DFT results

Calculations on 1T-ZrTe2 with r²SCAN yield an imaginary part of the interband dielectric function averaged over 800–2500 nm of 16.5, a volume-normalized absorption cross-section of a small spherical particle in water, averaged over λ = 700–1350 nm of 4.7 μm² per μm³ and a volume-normalized absorption cross-section of a small spherical particle in water, averaged over λ = 400–700 nm of 18.4 μm² per μm³. Calculations on PrGeSi (No. 109) with r²SCAN yield an imaginary part of the interband dielectric function averaged over 800–2500 nm of 40.4, a volume-normalized absorption cross-section of a small spherical particle in water, averaged over λ = 700–1350 nm of 4.0 μm² per μm³ and a volume-normalized absorption cross-section of a small spherical particle in water, averaged over λ = 400–700 nm of 16.9 μm² per μm³. With r²SCAN, we obtain for Mg6GaGe2 (No. 189) an imaginary part of the interband dielectric function averaged over 800–2500 nm of 17.3, a volume-normalized absorption cross-section of a small spherical particle in water, averaged over λ = 700–1350 nm of 4.1 μm² per μm³ and a volume-normalized absorption cross-section of a small spherical particle in water, averaged over λ = 400–700 nm of 8.6 μm² per μm³. Calculations on δ-Sb2Te with r2SCAN+D4 yield an imaginary part of the interband dielectric function averaged over 800–2500 nm of 132.5. With r²SCAN, we obtain for Sc17Ti18N36 (No. 12) an imaginary part of the interband dielectric function averaged over 800–2500 nm of 4.6, a volume-normalized absorption cross-section of a small spherical particle in water, averaged over λ = 700–1350 nm of 24.0 μm² per μm³ and a volume-normalized absorption cross-section of a small spherical particle in water, averaged over λ = 400–700 nm of 13.9 μm² per μm³. With r²SCAN, we obtain for V2C (No. 136) an imaginary part of the interband dielectric function averaged over 800–2500 nm of 36.1, a volume-normalized absorption cross-section of a small spherical particle in water, averaged over λ = 700–1350 nm of 4.8 μm² per μm³ and a volume-normalized absorption cross-section of a small spherical particle in water, averaged over λ = 400–700 nm of 13.5 μm² per μm³. With r²SCAN, we obtain for MnRhBe2 (No. 225) an imaginary part of the interband dielectric function averaged over 800–2500 nm of 17.3, a volume-normalized absorption cross-section of a small spherical particle in water, averaged over λ = 700–1350 nm of 6.9 μm² per μm³ and a volume-normalized absorption cross-section of a small spherical particle in water, averaged over λ = 400–700 nm of 17.2 μm² per μm³.